{"compound": "LiTlCaF6", "space_group": "P4_2nm", "method": "r²SCAN shifted to the HSE06 gap", "lowest photon energy with direct absorption coefficient α_dir ≥ 1 μm⁻¹ [eV]": 6.02, "computed E_onset − E_g [eV]": 0.41, "lowest photon energy with direct absorption coefficient α_dir ≥ 10 μm⁻¹ [eV]": 6.35, "direct-transition absorption coefficient α(589 nm) [per μm]": 0.00, "ideal solar cell efficiency for a 0.5 μm thick absorber with direct absorption only [%]": 0.0}
{"compound": "Ca3B2N4", "space_group": "Cmce", "method": "r²SCAN shifted to the HSE06 gap", "lowest photon energy with direct absorption coefficient α_dir ≥ 1 μm⁻¹ [eV]": 4.46, "computed E_onset − E_g [eV]": 0.81, "lowest photon energy with direct absorption coefficient α_dir ≥ 10 μm⁻¹ [eV]": 4.98, "direct-transition absorption coefficient α(589 nm) [per μm]": 0.00, "ideal solar cell efficiency for a 0.5 μm thick absorber with direct absorption only [%]": 0.0}
{"compound": "RbBa2AcF8", "space_group": "I-4m2", "method": "r²SCAN shifted to the HSE06 gap", "lowest photon energy with direct absorption coefficient α_dir ≥ 1 μm⁻¹ [eV]": 8.78, "computed E_onset − E_g [eV]": 0.17, "lowest photon energy with direct absorption coefficient α_dir ≥ 10 μm⁻¹ [eV]": 9.49, "direct-transition absorption coefficient α(589 nm) [per μm]": 0.00, "ideal solar cell efficiency for a 0.5 μm thick absorber with direct absorption only [%]": 0.0}
{"compound": "EuAl4S7", "space_group": "Pmn2_1", "method": "r²SCAN shifted to the HSE06 gap", "lowest photon energy with direct absorption coefficient α_dir ≥ 1 μm⁻¹ [eV]": 3.63, "computed E_onset − E_g [eV]": 0.29, "lowest photon energy with direct absorption coefficient α_dir ≥ 10 μm⁻¹ [eV]": 6.46, "direct-transition absorption coefficient α(589 nm) [per μm]": 0.00, "ideal solar cell efficiency for a 0.5 μm thick absorber with direct absorption only [%]": 1.0}
{"compound": "ZnAl2S4", "space_group": "I-42m", "method": "r²SCAN shifted to the HSE06 gap", "lowest photon energy with direct absorption coefficient α_dir ≥ 1 μm⁻¹ [eV]": 4.34, "computed E_onset − E_g [eV]": 0.27, "lowest photon energy with direct absorption coefficient α_dir ≥ 10 μm⁻¹ [eV]": 5.24, "direct-transition absorption coefficient α(589 nm) [per μm]": 0.00, "ideal solar cell efficiency for a 0.5 μm thick absorber with direct absorption only [%]": 0.0}
{"compound": "SrVOF5", "space_group": "Pbcm", "method": "r²SCAN shifted to the HSE06 gap", "lowest photon energy with direct absorption coefficient α_dir ≥ 1 μm⁻¹ [eV]": 5.18, "computed E_onset − E_g [eV]": 0.05, "lowest photon energy with direct absorption coefficient α_dir ≥ 10 μm⁻¹ [eV]": 6.46, "direct-transition absorption coefficient α(589 nm) [per μm]": 0.00, "ideal solar cell efficiency for a 0.5 μm thick absorber with direct absorption only [%]": 0.0}
{"compound": "Sr5Nb4O15", "space_group": "P-3m1", "method": "r²SCAN shifted to the HSE06 gap", "lowest photon energy with direct absorption coefficient α_dir ≥ 1 μm⁻¹ [eV]": 4.66, "computed E_onset − E_g [eV]": 0.60, "lowest photon energy with direct absorption coefficient α_dir ≥ 10 μm⁻¹ [eV]": 4.88, "direct-transition absorption coefficient α(589 nm) [per μm]": 0.00, "ideal solar cell efficiency for a 0.5 μm thick absorber with direct absorption only [%]": 0.0}
{"compound": "β-NaOH·4H2O", "method": "r²SCAN+rVV10 shifted to the HSE06 gap", "lowest photon energy with direct absorption coefficient α_dir ≥ 1 μm⁻¹ [eV]": 6.69, "computed E_onset − E_g [eV]": 0.17, "lowest photon energy with direct absorption coefficient α_dir ≥ 10 μm⁻¹ [eV]": 7.68, "direct-transition absorption coefficient α(589 nm) [per μm]": 0.00, "ideal solar cell efficiency for a 0.5 μm thick absorber with direct absorption only [%]": 0.0}
{"compound": "La2S3", "space_group": "R-3c", "method": "r²SCAN+rVV10 shifted to the HSE06 gap", "lowest photon energy with direct absorption coefficient α_dir ≥ 1 μm⁻¹ [eV]": 3.70, "computed E_onset − E_g [eV]": 0.06, "lowest photon energy with direct absorption coefficient α_dir ≥ 10 μm⁻¹ [eV]": 3.79, "direct-transition absorption coefficient α(589 nm) [per μm]": 0.00, "ideal solar cell efficiency for a 0.5 μm thick absorber with direct absorption only [%]": 0.5}
{"compound": "SrZnOS", "space_group": "P212121", "method": "r²SCAN shifted to the HSE06 gap", "lowest photon energy with direct absorption coefficient α_dir ≥ 1 μm⁻¹ [eV]": 4.01, "computed E_onset − E_g [eV]": 0.04, "lowest photon energy with direct absorption coefficient α_dir ≥ 10 μm⁻¹ [eV]": 4.85, "direct-transition absorption coefficient α(589 nm) [per μm]": 0.00, "ideal solar cell efficiency for a 0.5 μm thick absorber with direct absorption only [%]": 0.0}
{"compound": "Na4FeIn3O8", "space_group": "R-3m", "method": "r²SCAN+U shifted to the HSE06 gap", "lowest photon energy with direct absorption coefficient α_dir ≥ 1 μm⁻¹ [eV]": 4.10, "computed E_onset − E_g [eV]": 0.60, "lowest photon energy with direct absorption coefficient α_dir ≥ 10 μm⁻¹ [eV]": 4.32, "direct-transition absorption coefficient α(589 nm) [per μm]": 0.00, "ideal solar cell efficiency for a 0.5 μm thick absorber with direct absorption only [%]": 0.1}
{"compound": "Cs2CdI2Cl2", "space_group": "I4/mmm", "method": "r²SCAN+rVV10 shifted to the HSE06 gap", "lowest photon energy with direct absorption coefficient α_dir ≥ 1 μm⁻¹ [eV]": 3.68, "computed E_onset − E_g [eV]": 0.27, "lowest photon energy with direct absorption coefficient α_dir ≥ 10 μm⁻¹ [eV]": 4.53, "direct-transition absorption coefficient α(589 nm) [per μm]": 0.00, "ideal solar cell efficiency for a 0.5 μm thick absorber with direct absorption only [%]": 0.9}